DFT results

With GGA-PBEsol, we obtain for Cd2ZnSeTe2 in Cm a unit cell volume (12 atoms) of 356.5 Å³.
Calculations on Ca4RhPt in C2/c with r²SCAN yield a unit cell volume (Z = 4) of 645.4 Å³.
With MS0, we obtain for CuPN2 in I-42d a unit cell volume (16 atoms) of 152.0 Å³ and a volume per atom of 9.503 Å³.
With r²SCAN, we obtain for NiPd4Pt2 in Cmmm a unit cell volume of 205.1 Å³, a number of formula units Z of 2 and a volume per atom of 14.65 Å³.
With GGA-PBEsol, we obtain for Ge1 N8 Si5 in F$\bar{4}$3m a unit cell volume (56 atoms) of 478.5 Å³.
Calculations on Au1 In1 Sb2 in R3m with RPBE+D3 yield a unit cell volume (hexagonal axes, Z = 3) of 384.5 Å³.
Calculations on TiSi2O6 in C2 with rigid-ion Morse (force field) yield a unit cell volume of 258.4 Å³ and a number of atoms in the cell of 18.
Calculations on WMoO6 in Pmm2 with PET-MAD-S 1.6 (machine-learned potential) yield a unit cell volume of 112.6 Å³ and a number of formula units Z of 1.
With GGA-PBEsol, we obtain for Ag1 Ca2 Si1 in Fm$\bar{3}$m a unit cell volume of 366.1 Å³ and a number of atoms in the cell of 16.
Calculations on chalcopyrite silver gallium telluride with GGA-PBE yield a unit cell volume of 503.5 Å³, a number of formula units Z of 4 and a volume per atom of 31.47 Å³.
Calculations on Cd3 Ni2 O7 Sn1 in R$\bar{3}$m with r²SCAN+U yield a unit cell volume (hexagonal axes) of 641.2 Å³, a number of atoms in the cell of 39 and a volume per atom of 16.44 Å³.
Calculations on Ni2ZnGe in Fm-3m with r²SCAN yield a unit cell volume of 188.8 Å³ and a number of formula units Z of 4.
Calculations on InAlSb2 in P3m1 with GGA-PBEsol yield a unit cell volume of 127.4 Å³ and a number of formula units Z of 1.
With r²SCAN, we obtain for Fe4 Hf1 Ti1 in P$\bar{3}$m1 a unit cell volume of 167.2 Å³ and a number of formula units Z of 2.
With r²SCAN, we obtain for In2BAs2Sb in Imm2 a unit cell volume of 295.2 Å³ and a number of formula units Z of 2.
With r²SCAN, we obtain for orthorhombic indium monosulfide in Pnnm (remark: doubtful: it relaxed to a cell whose proportions differ from the given one's by over 8%) a unit cell volume of 199.0 Å³ and a number of formula units Z of 4.
Calculations on C$_{2}$H$_{9}$N$_{4}$O$_{4}$P in Cc with rVV10 yield a unit cell volume (Z = 4) of 724.3 Å³.
Calculations on In2Al4Sb3As3 in Cm with GGA-PBEsol yield a unit cell volume of 661.2 Å³ and a number of atoms in the cell of 24.
With r²SCAN, we obtain for Ba1 Ca1 Mg1 Mo1 O6 in F$\bar{4}$3m a unit cell volume of 501.5 Å³ and a number of formula units Z of 4.
Calculations on K2 O3 Sn2 in R32 with r²SCAN yield a unit cell volume (hexagonal axes) of 446.5 Å³, a number of formula units Z of 3 and a volume per atom of 21.26 Å³.
Calculations on Fe1 In1 O6 Zn3 in Cm with PBE+U yield a unit cell volume (Z = 2) of 273.0 Å³.
With r²SCAN, we obtain for Ba2 Hg2 La1 Zn1 in P4/mmm a unit cell volume of 197.9 Å³, a number of atoms in the cell of 6 and a volume per atom of 32.98 Å³.
Calculations on At2 Cd1 in P6$_{3}$mc with rev-vdW-DF2 yield a unit cell volume (6 atoms) of 233.4 Å³.
With r²SCAN+rVV10, we obtain for SrAu5 in F-43m a unit cell volume of 486.4 Å³ and a number of formula units Z of 4.
Calculations on Se8 Sn1 Ti4 in R$\bar{3}$m with r²SCAN+rVV10 yield a unit cell volume (hexagonal axes, 39 atoms) of 931.3 Å³ and a volume per atom of 23.88 Å³.
With r²SCAN+rVV10, we obtain for Li1 O6 Os1 W1 in P4$_{2}$nm a unit cell volume (18 atoms) of 193.3 Å³.
With PET-MAD-S 1.6 (machine-learned potential), we obtain for Ge1 Pb1 in R$\bar{3}$m a unit cell volume (hexagonal axes, 12 atoms) of 348.2 Å³ and a volume per atom of 29.02 Å³.
Calculations on Dy4 In3 Se8 Tl1 in R$\bar{3}$m with r²SCAN+rVV10 yield a unit cell volume (hexagonal axes) of 1343 Å³ and a number of formula units Z of 3.
With LDA, we obtain for SnF$_{2}$ (stannous fluoride) in P4$_{1}$2$_{1}$2 a unit cell volume (12 atoms) of 189.0 Å³.
With r²SCAN, we obtain for Cu2 Ge1 La1 Si1 in I4mm a unit cell volume (Z = 2) of 175.4 Å³.
With r²SCAN, we obtain for Ta2O5 in Pmmn a unit cell volume (Z = 2) of 193.3 Å³.
With r²SCAN, we obtain for RbNa2BO3 in Pmmn a unit cell volume of 211.8 Å³, a number of atoms in the cell of 14 and a volume per atom of 15.13 Å³.